Calculated properties

Q: What does r2SCAN with HSE06 band edges give for a missing zinc atom in AlCuS4Zn2 (I-42m, tetragonal) (remark: further charges may be stable)?
A: The (−/2−) defect level above the top of the valence band is 1.35 eV and the (−/2−) defect level below the bottom of the conduction band is 1.73 eV.

Q: What does r2SCAN+SOC give for C14H18 (P21/c, monoclinic)?
A: The spin-orbit-induced spin splitting in the valence band is 0.00 meV, the spin-splitting parameter α of the valence band is 0.00 eV Å, the spin splitting Δ_CB is 0.00 meV and the spin-splitting coefficient α_CB is 0.00 eV Å.

Task: estimate the r2SCAN result for the (0 1 0) surface plane of Cu2SSe3SiZn (Pc, monoclinic).
Answer: surface ionization potential (IP) 5.12 eV

Q: What does r2SCAN+rVV10 give for La4Se5Sr (I4/mmm, tetragonal)?
A: The C11 is 116 GPa, the C12 is 75.3 GPa, the C13 is 19.4 GPa, the C33 is 163 GPa, the C44 is 18.7 GPa and the C66 is 78.9 GPa.

Q: What does r2SCAN+U give for pyrochlore Lu2O7V2?
A: The mean atoms-in-molecules (AIM) charge on Lu is 2.24 e, the mean atoms-in-molecules (AIM) charge on V is 2.26 e and the mean atoms-in-molecules (AIM) charge on O is -1.29 e.

Task: estimate the r2SCAN+rVV10 and r2SCAN result for GaScTe3 (Pnma, orthorhombic).
Answer: Frohlich constant for electrons 0.513, electron polaron stabilization energy 14 meV, polaron mass for electrons 0.45 mₑ, hole Fröhlich parameter α_h 0.555, E_b (hole polaron) 15 meV and hole-polaron mass m_pol 0.42 mₑ

Q: What does r2SCAN give for NbPt5 (Cmmm, orthorhombic)?
A: The niobium 4d occupation number per atom is 4.0, the occupied Nb 4d band center relative to the Fermi level is -4.01 eV, the platinum 5d occupation number per atom is 8.9 and the occupied Pt 5d band center relative to the Fermi level is -3.73 eV.

Task: estimate the r2SCAN result for TiNi2ZnAl4 (I4/mmm).
Answer: aluminum 3p occupation number per atom 2.5 and occupied Al 3p band center relative to the Fermi level -3.98 eV

Q: What does r2SCAN give for AgAl3La (I-4m2, tetragonal)?
A: The shortest Al–Al bond length is 2.58 angstrom, the d_NN(Ag–Al) is 2.64 angstrom and the d_NN(La–Al) is 3.33 angstrom.

Q: What does r2SCAN+rVV10 shifted to the HSE06 gap give for Tl3Dy3HfS8 (R-3m) (remark: 4f levels left out)?
A: The computed excess of the optical onset over the energy gap is 1.00 eV, the direct optical absorption onset E_onset at 10 μm⁻¹ is 3.25 eV, the optical absorption coefficient for vertical transitions at a wavelength of 589 nm is 0.017 per μm and the η_max of an ideal 0.5 μm thick solar cell (direct transitions only) is 6.2 %.

Task: estimate the HISS+SOC result for Cu3IrTa4 (Pmmm, orthorhombic) (uniaxial strain ∥ [010]: +1.5%).
Answer: density of states N(E) averaged over approximately E_F ± 0.2 eV 0.606 states/eV per atom, strain energy per atom 1.005 meV/atom and σ_uniaxial (tensile > 0) 1.199 GPa

Task: estimate the OFR2 result for FeGaO4 (I41md, tetragonal) ((001) plane strained biaxially by +1.6%).
Answer: largest on-site spin moment 2.124 Bohr magnetons